First-principles data

| formula | space group | method | remark | energy of mixing from ScRhZn4 and ScRhCd4 in the F-43m structure [meV/atom] |
|---|---|---|---|---|
| orthorhombic ScRhZn2Cd2 intermetallic | Imm2 | HSE12 | doubtful: it includes the strain energy of another functional's geometry | 44.19 |